First-principles data

compound, space group, method, electron effective mass along the b axis [m_0], electron effective mass along a direction 3° from [100] [m_0], effective mass of electrons at an angle of 3° to the normal of the ab plane [m_0]
Cs₃Sr₂UTe₆ (cesium strontium uranium telluride), No. 12, r²SCAN+rVV10, 2.5, 6.1, 15